## gamma-CuTi, -1.5% (110) biaxial strain
PBEsol+DMFT results
Sommerfeld coefficient γ: 3.236 mJ/(mol K²)
observed: unstrained Cu0.5Ti0.5 (alloy, amorphous): Sommerfeld coefficient = 4.24 mJ/(mol K²) (melt-spun ribbon, pulse calorimetry)

## monoclinic Co2NiP6Si3 [#5], at p = 4 GPa
PBEsol+DMFT results
Sommerfeld coefficient γ: 17.47 mJ/(mol K²)

## cubic CrIr3 [#221]
PBEsol+DMFT results
Sommerfeld coefficient γ: 18.040 mJ/(mol K²)

## orthorhombic CV [#63], fixed VB cell
PBEsol+DMFT results
Sommerfeld coefficient γ: 4.596 mJ/(mol K²)
observed: unstrained CV (Fm-3m): Sommerfeld coefficient = 3.14 mJ/(mol K²) (nearly stoichiometric composition)

## ε-NbN [P63/mmc], at 1.5 GPa, started as P63/mmc
PBEsol+DMFT results
Sommerfeld coefficient γ: 3.552 mJ/(mol K²)
observed: NbN (phase not stated) at ambient pressure: Sommerfeld coefficient = 2.6 mJ/(mol K²) (low-temperature specific heat)

## hexagonal AgIn3IrTi3 [#174]
PBEsol+DMFT results
Sommerfeld coefficient γ: 13.304 mJ/(mol K²)

## monoclinic NiPdSb4 [#14]
PBEsol+DMFT results
Sommerfeld coefficient γ: 4.782 mJ/(mol K²)

## rhombohedral Co9LuY2 [#166]
PBEsol+DMFT results
Sommerfeld coefficient γ: 93.67 mJ/(mol K²)